DFT results

| compound | space group | method | remark | result |
|---|---|---|---|---|
| I-42d AgAlSe2(103) on R3m MoS2(0001) | - | r2SCAN+rVV10 with HSE06 band edges | - | VBO (AgAlSe₂ relative to MoS₂) -0.435 eV; CBO (AgAlSe₂ relative to MoS₂) 0.466 eV |
| Mn₂Rh₃V | Pmmm, No. 47 | r²SCAN | - | net magnetization 0.08 μB/atom |
| Ni3Sb | Pm-3m | HISS | without LO-TO splitting | maximum zone-center phonon frequency (no LO-TO splitting) 264 1/cm |
| CaLa2YCo | P4/mmm | r²SCAN | - | modulus of the cobalt nuclear quadrupole coupling e²Qq/h 79.3 MHz; highest nuclear quadrupole resonance frequency of cobalt 17.0 MHz |